{"compound": "β-HgS(100) slab", "system": "a half layer of Hg termination above S", "method": "r2SCAN+rVV10", "tensile surface stress averaged over directions [N/m]": 0.2}
{"compound": "triclinic Sn2P2O7(001) slab", "system": "Sn termination above O", "method": "r2SCAN meta-GGA", "tensile surface stress averaged over directions [N/m]": 0.9}
{"compound": "titanium silicide (Ti5Si4)", "space_group": "#92", "system": "(100) surface plane, Si termination above a half layer of Ti and Ti2Si", "method": "r2SCAN meta-GGA", "tensile surface stress averaged over directions [N/m]": 2.1}
{"compound": "yttrium palladium silicide (Y2PdSi3)", "space_group": "#69", "system": "(111) surface plane, 2 Si termination above 2 Y", "method": "r2SCAN meta-GGA", "tensile surface stress averaged over directions [N/m]": 1.2}
{"compound": "γ-CuMoO4", "space_group": "P-1", "system": "(01-1) surface, ending in 3 O over O", "method": "r2SCAN meta-GGA", "tensile surface stress averaged over directions [N/m]": 1.6}
{"compound": "Ca4Ir intermetallic", "space_group": "#141", "system": "(101) surface plane, Ca termination above Ca and 2 Ca", "method": "r2SCAN meta-GGA", "tensile surface stress averaged over directions [N/m]": 0.5}